DFT results

r²SCAN+U gives TlFeIrO6 (space group P312, #149) a unit cell volume of 108.5 Å³, a number of atoms in the cell of 9 and a volume per atom of 12.05 Å³.

PET-OMat-S (machine-learned potential) gives Nb5VMo2 (space group C2) a cell volume V of 272.8 Å³ and a number of atoms in the cell of 16.

DFT (r2SCAN) predicts that Ba9Zr8TeO27 (space group Cm) has a unit cell volume of 1352 Å³ and a number of formula units Z of 2.

DFT (r2SCAN) gives KBa2AlTe4 (space group I-42m) a unit-cell volume (Z = 2) of 589.3 Å³ and a volume per atom of 36.83 Å³.

MACE-MPA-0 (machine-learned potential) predicts that CoPtPdNi5 (space group P4/mmm, #123) has a unit cell volume of 98.02 Å³, a number of formula units Z of 1 and a volume per atom of 12.25 Å³.

DFT-PBEsol gives A15 Mo3Ge (space group Pm-3n) a volume of the conventional unit cell (Z = 2) of 118.2 Å³ and a volume per atom of 14.78 Å³.

DFT-PBE gives Ag6PAs (space group P4/mmm) a volume of the conventional unit cell of 140.7 Å³ and a number of formula units Z of 1.

r²SCAN+rVV10 gives VFeNi6 (space group Fm-3m, #225) a conventional cell volume of 345.0 Å³ and a number of formula units Z of 4.

DFT (r2SCAN) gives BeSiO3 (space group C2/m, #12) a cell volume (Z = 4) of 152.6 Å³.

r²SCAN+rVV10 gives Be4PoTe3 (space group Pmn21) a unit cell volume (Z = 2) of 368.0 Å³.

r²SCAN+SOC predicts that Hf6P2As (space group P-62m) has a unit cell volume (9 atoms) of 163.9 Å³ and a volume per atom of 18.21 Å³.

SCAN predicts that TiNb2N3 (space group P6_3/mmc, #194) has a conventional cell volume (Z = 2) of 125.1 Å³.